First-principles data

AlScGaInO6 (R3) | MACE-MPA-0 (machine-learned potential) | cell volume (hexagonal axes) 322.6 Å³ | number of atoms in the cell 30
hafnium zirconium ruthenium antimonide (HfZrRu2Sb2) (P-4m2) | HSE06 hybrid DFT | cell volume 123.5 Å³ | number of formula units Z 1 | volume per atom 20.58 Å³
HfNi4Ga intermetallic (F-43m) | r2SCAN meta-GGA | cell volume 301.2 Å³ | number of atoms in the cell 24
CoNi intermetallic (P-6m2) | r2SCAN meta-GGA | cell volume 21.18 Å³ | number of formula units Z 1
BaCaMn2O6 (P-6m2) | MACE-MPA-0 (machine-learned potential) (remark: not the ground state) | cell volume 134.8 Å³ | number of formula units Z 1 | volume per atom 13.48 Å³
GaNaGeSe2S2 (C2) | HSE06 hybrid DFT | cell volume 366.0 Å³ | number of atoms in the cell 14
hafnium niobium aluminum carbide (Hf3Nb3Al2C4) (P3m1) | r2SCAN meta-GGA | cell volume (Z = 1) 171.4 Å³ | volume per atom 14.28 Å³
V2FeBaAgNaO8 (P3m1) | r2SCAN meta-GGA | cell volume (14 atoms) 181.0 Å³ | volume per atom 12.93 Å³
K2CoC2O6 (C2/m) | r2SCAN+rVV10 | cell volume 257.8 Å³ | number of atoms in the cell 22
PtPdMn2La4O12 (P-1) | r2SCAN+U | cell volume 255.8 Å³ | number of atoms in the cell 20
AlLuBr4Cl2 (C2) | r2SCAN+D3(BJ) | cell volume 454.6 Å³ | number of formula units Z 2
Zn3Mg3S2Te2Se2 (Cm) | HSE06 hybrid DFT | cell volume (Z = 2) 613.4 Å³ | volume per atom 25.56 Å³
Zr2AlB6 (R-3m) | DFT (PBEsol) | cell volume (hexagonal axes, Z = 3) 260.5 Å³
indium aluminum sulfide (InAlS3) (Cmc21) | r2SCAN+rVV10 | cell volume (20 atoms) 445.2 Å³
marcasite-type OsN2 | r2SCAN meta-GGA | cell volume 54.30 Å³ | number of formula units Z 2 | volume per atom 9.050 Å³
δ-WN (P-6m2) | DFT (PBEsol) | cell volume (Z = 1) 20.20 Å³ | volume per atom 10.10 Å³